{"formula": "C2/m HgCdO2(11-1) on Fm-3m SrF2(110)", "xc": "r2SCAN+rVV10", "work of separation [J/m²]": 0.537, "shortest distance across [Å]": 2.48, "interface dipole [eV]": 0.554}
{"formula": "P63/mmc Zr2InN(0001) on R-3c Ga2O3(0001)", "xc": "r2SCAN+rVV10", "remark": "this method failed a lab check: work of separation", "work of separation [J/m²]": 2.30}
{"formula": "BaCu2Se2 (100) grown on tetragonal BaTiO3 (110)", "xc": "r2SCAN+rVV10", "work of separation [J/m²]": 1.48, "shortest distance across [Å]": 2.53, "interface dipole [eV]": 0.33}
{"formula": "Pnma Ni2Si(001) on C2/m Hf2Te(001)", "xc": "r2SCAN+rVV10", "work of separation [J/m²]": 2.12, "shortest distance across [Å]": 2.55, "contact potential [eV]": 1.30}
{"formula": "KBrO3 (11-20) grown on hexagonal MoTe2 (0001)", "xc": "r2SCAN+rVV10", "work of separation [J/m²]": 0.24, "shortest distance across [Å]": 3.24, "interface dipole [eV]": -0.09}
{"formula": "rhombohedral GeTe (11-20) grown on SiC (110) (F-43m)", "xc": "r2SCAN+rVV10", "work of separation [J/m²]": 2.03, "shortest distance across [Å]": 2.04, "interface dipole [eV]": -0.66}
{"formula": "Al (100) grown on AgCuS (010)", "xc": "r2SCAN+rVV10", "remark": "this method failed a lab check: work of separation", "work of separation [J/m²]": 1.58}
{"formula": "I-42d CuAlS2(110) on P-4m2 Si3Ge(112) [diamond structure (110)]", "xc": "r2SCAN+rVV10", "work of separation [J/m²]": 1.90, "shortest distance across [Å]": 2.25}